r2SCAN+rVV10 gives NbS₃-HP [P2₁/m, No. 11] (temp. 300 K) a median speed (heat carriers along the worst direction) of 1.7 km/s and a median lifetime (heat carriers along the worst direction) of 54 ps.
r2SCAN+rVV10 predicts that C17H16BrNO3S [P-1] has an energy above hull of 241 meV/atom, a cohesive energy of 4.93 eV/atom and a density of 1.71 g/cm³.